DFT results

Q: What does r2SCAN give for LaAcSn6 (space group P4/mmm)?
A: The formation energy is -0.53 eV per atom.

Q: What does r2SCAN+rVV10 give for cadmium chloride (space group P-3m1)?
A: The mean electron effective mass is 0.38 electron masses.